{"formula": "YGa", "sg": "Pm-3m, no. 221", "xc": "r²SCAN", "avg. Bader charge (Y) [e]": 1.44, "avg. Bader charge (Ga) [e]": -1.44}
{"formula": "HfTiMo2Si4", "sg": "Pmm2, no. 25", "case": "under an applied pressure of 1.5 GPa", "xc": "GGA-PBEsol", "electronic DOS in a window of about ±0.2 eV centered on the Fermi energy [states/eV per atom]": 0.427}
{"formula": "Am2AtBr3", "sg": "P63mc, no. 186", "xc": "r²SCAN+rVV10", "occupied Br 4p band center relative to the valence band maximum [eV]": -4.86}
{"formula": "MoZnAl2", "sg": "I4/mmm, no. 139", "case": "(100) surface plane", "xc": "r²SCAN", "E_surf [J/m²]": 2.15}
{"formula": "YRuIn2", "sg": "Cmcm, no. 63", "xc": "r²SCAN", "dip position in the reflection spectrum [nm]": 740, "reflectance R(λ_dip) [%]": 48}
{"formula": "BiPd2O4", "sg": "P-1", "case": "(01-1) surface, ending in O over O and Bi and, on the other side, ending in O over O and 3 Pd", "xc": "r²SCAN", "average surface formation energy [J/m²]": 1.23, "mean tensile surface stress averaged over in-plane directions [N/m]": 0.9}
{"formula": "CuAu5Sn4", "sg": "I4, no. 79", "xc": "PET-MAD-S 1.6 (machine-learned potential)", "ΔHf [eV per atom]": -0.04}
{"formula": "Hf2Ni2Ga", "sg": "Cmmm, no. 65", "xc": "r²SCAN", "ε1 at 633 nm": 0.62, "imaginary part of the dielectric function at 633 nm": 15}
{"formula": "BS2", "sg": "P21/c, no. 14", "case": "F atom occupying a S lattice site (F_S), on the 4e position, fractional coordinates 0.39, 0.74, 0.78", "xc": "r²SCAN+rVV10 with HSE06 band edges", "acceptor ionization energy (0/1-) [eV]": 1.79, "charge-state transition level (0/1-) under the CBM [eV]": 1.48}
{"formula": "GaP", "case": "Ga on the P site (Ga_P)", "xc": "r²SCAN with HSE06 band edges", "charge-state transition level (2+/1+) referenced to the VBM [eV]": 0.06, "charge-state transition level (2+/1+) under the CBM [eV]": 2.21, "charge-state transition level (1+/0) referenced to the VBM [eV]": 0.46, "donor ionization energy (1+/0) [eV]": 1.81, "acceptor ionization energy (0/1-) [eV]": 0.86, "charge-state transition level (0/1-) under the CBM [eV]": 1.41}
{"formula": "C17H9Cl2NO3Pb", "sg": "P-1, no. 2", "case": "(100) surface plane, outermost layer Cl, subsurface H, from the bulk band edges", "xc": "HSE", "E_vac − E_VBM [eV]": 6.29}
{"formula": "ZrSc2Pt3In3", "sg": "Amm2, no. 38", "xc": "GGA-PBEsol", "average volume per atom [A^3/atom]": 18.9}
{"formula": "AgInS2", "sg": "C2/m, no. 12", "lab value": "AgInS2 (chalcopyrite, I-42d): refractive index 2.5", "xc": "r²SCAN", "ε∞ (isotropic average)": 6.265, "directionally averaged long-wavelength refractive index": 2.503}
{"formula": "RuCoPbO6", "sg": "P312, no. 149", "case": "uniaxial [0001] strain of -1.5%", "xc": "GGA-PBEsol", "magnetic moment per atom [μ_B/atom]": 0.11}
{"formula": "Y4GeS3", "sg": "R-3m, no. 166", "case": "(01-18) surface plane", "xc": "GGA-PBEsol", "vacuum work function [eV]": 3.06}
{"formula": "Mg3Pd2As2", "sg": "Pbcm, no. 57", "xc": "r²SCAN", "ΔHf [eV per atom]": -0.63}
{"formula": "BaNdMn2O5", "sg": "P4/mmm", "xc": "GGA-PBEsol", "magnetic moment per atom [μ_B/atom]": 1.19}
{"formula": "MgVO3", "sg": "Cmcm, no. 63", "xc": "MS1", "remark": "doubtful: it includes the strain energy of another functional's geometry", "ΔHf [eV per atom]": -2.74}
{"formula": "Y4PdAg2Ga", "sg": "R-3m", "case": "In substituting for Ga, 1 in 4", "xc": "GGA-PBEsol", "electronic DOS in a window of about ±0.4 eV centered on the Fermi energy [states/eV per atom]": 0.689}
{"formula": "Cu2Al2Se3S", "sg": "C2", "case": "holes", "xc": "r²SCAN with spin–orbit coupling", "maximum S²σ/τ at 300 K [×10¹⁰ W/(m K² s)]": 11, "maximum S²σ/τ at 600 K [×10¹⁰ W/(m K² s)]": 34, "maximum S²σ/τ at 900 K [×10¹⁰ W/(m K² s)]": 48}
{"formula": "Sr4Pt", "sg": "Cmce, no. 64", "xc": "r²SCAN+rVV10", "first-neighbor distance r(Sr–Pt) [Å]": 2.95}
{"formula": "BaIr2O6", "sg": "P-31m, no. 162", "case": "neutral missing O atom (v_O), oxygen-rich environment", "xc": "r²SCAN", "E_form [eV]": 2.90}
{"formula": "Y3MnO7", "sg": "C2221, no. 20", "xc": "r²SCAN+U", "average volume per atom [A^3/atom]": 12.6}
{"formula": "LaCuMgS3", "sg": "P21/m, no. 11", "xc": "r²SCAN", "average atomic basin volume of lanthanum from Bader analysis [Å3]": 20.7, "average atomic basin volume of copper from Bader analysis [Å3]": 12.0, "average atomic basin volume of magnesium from Bader analysis [Å3]": 5.8, "average atomic basin volume of sulfur from Bader analysis [Å3]": 27.7}